Calculated properties

ZrTiAg2Cu2In2 (P-4m2), on the lattice of ZrTiPd2Cu2In2 by PBEsol+DMFT → γ 9.912 mJ/(mol K²)